Computed values

Ca$_2$BiTaO$_6$ (I4/m) | DFT (PBE) | unit cell volume (20 atoms) 289.2 Å³ | volume per atom 14.46 Å³
Cs$_2$AuAlI$_6$ (P4/mmm) | PET-OMat-S (machine-learned potential) | unit cell volume (Z = 1) 412.0 Å³
simple cubic arsenic | DFT-LDA | unit cell volume 19.78 Å³ | number of atoms in the cell 1
BaIrPdO$_6$ (P312) | MS1 | cell volume V 137.9 Å³ | number of formula units Z 1